- NaCuFeF6 (No. 7): r2SCAN+U density 3.91 g/cm³, E_compound − E_competing phases 22 meV/atom
- SrAlSbTe4 (Pnma): DFT-r2SCAN density 4.51 g/cm³, E_compound − E_competing phases 66 meV/atom, atomisation energy per atom 3.21 eV per atom
- W5BP3 (P63/mcm): DFT-PBE density 13.89 g/cm³, E_compound − E_competing phases 298 meV/atom, atomisation energy per atom 6.59 eV per atom, electronic DOS g(EF) 0.61 per eV per atom
- La3FeN5 (No. 140): DFT-r2SCAN density 6.83 g/cm³, atomisation energy per atom 5.59 eV per atom, electronic DOS g(EF) 0.016 per eV per atom
- CaFeF6 (No. 14): r2SCAN+U density 2.97 g/cm³, E_compound − E_competing phases 19 meV/atom
- Ti3IrH4 (No. 155): DFT-r2SCAN density 7.80 g/cm³, E_compound − E_competing phases 155 meV/atom, atomisation energy per atom 4.31 eV per atom, electronic DOS g(EF) 0.38 per eV per atom
- YPtIn (Pnma): DFT-PBE density 9.95 g/cm³, E_compound − E_competing phases 29 meV/atom, atomisation energy per atom 4.99 eV per atom, electronic DOS g(EF) 0.52 per eV per atom
- BaPd (Pm-3m): DFT-PBE density 6.84 g/cm³, E_compound − E_competing phases 72 meV/atom, atomisation energy per atom 3.29 eV per atom, electronic DOS g(EF) 0.06 per eV per atom
- CaY3 (Pm-3m): DFT-r2SCAN density 3.57 g/cm³, E_compound − E_competing phases 139 meV/atom, atomisation energy per atom 3.47 eV per atom, electronic DOS g(EF) 0.79 per eV per atom
- N2O4 (No. 14): r2SCAN+rVV10 density 2.09 g/cm³, E_compound − E_competing phases -63 meV/atom, atomisation energy per atom 3.73 eV per atom [measured: N2O4 (solid, Im-3): density 1.979 g/cm³ (78 K)]
- MnP-type VAs (No. 62), spin-unpolarized: DFT-r2SCAN density 6.90 g/cm³, atomisation energy per atom 4.34 eV per atom, electronic DOS g(EF) 0.407 per eV per atom [measured: VAs (Pnma): density 6.28 g/cm³]
- ordered NaAu4In0.5Al3.5 (No. 5): DFT-r2SCAN density 8.44 g/cm³, E_compound − E_competing phases 30 meV/atom, atomisation energy per atom 3.60 eV per atom, electronic DOS g(EF) 0.20 per eV per atom
- CrV3AsSe3 (No. 6): DFT-r2SCAN density 5.96 g/cm³, E_compound − E_competing phases 54 meV/atom, atomisation energy per atom 4.34 eV per atom
- Ti2NbMoN4 (Cmmm): DFT-r2SCAN density 7.089 g/cm³, average distance from each atom to its closest neighbor 2.146 angstrom, lattice constant a 6.062 angstrom, b lattice parameter 8.604 angstrom, unit cell dimension c 3.060 angstrom, average nearest-neighbor distance at the 6-coordinate Mo site 2.161 angstrom
- TlI3 (R-3m): r2SCAN+rVV10 density 6.15 g/cm³, E_compound − E_competing phases 68 meV/atom, atomisation energy per atom 1.99 eV per atom
- P4O6S4 (No. 161): r2SCAN+rVV10 density 2.13 g/cm³, E_compound − E_competing phases 35 meV/atom, atomisation energy per atom 4.46 eV per atom
- YAcO2Cl2 (Pmma): DFT-r2SCAN density 5.95 g/cm³, E_compound − E_competing phases 30 meV/atom, atomisation energy per atom 6.09 eV per atom
- SrMg2Bi2 (P-3m1): DFT-PBEsol density 5.867 g/cm³, average distance from each atom to its closest neighbor 3.026 angstrom, lattice constant a 4.793 angstrom, unit cell dimension c 7.886 angstrom, average nearest-neighbor distance at the 4-coordinate Bi site 2.940 angstrom
- LuHf4O3 (R-3m): DFT-HSE06 density 13.20 g/cm³
- BaMg2P2 (No. 139): DFT-r2SCAN density 3.41 g/cm³, E_compound − E_competing phases 31 meV/atom, atomisation energy per atom 3.55 eV per atom
- Re5CoAl3 (No. 42): DFT-r2SCAN density 14.41 g/cm³, E_compound − E_competing phases 73 meV/atom, atomisation energy per atom 6.16 eV per atom, electronic DOS g(EF) 0.25 per eV per atom
- Ca2LaFe3O8 (No. 166): r2SCAN+U density 4.48 g/cm³, E_compound − E_competing phases 204 meV/atom
- GdPd3H (No. 99): DFT-r2SCAN density 10.98 g/cm³, atomisation energy per atom 4.40 eV per atom, electronic DOS g(EF) 0.22 per eV per atom
- Na3BN2 (No. 14): DFT-r2SCAN density 2.19 g/cm³, E_compound − E_competing phases -150 meV/atom, atomisation energy per atom 3.81 eV per atom [measured: density 2.1 g/cm³ (monoclinic)]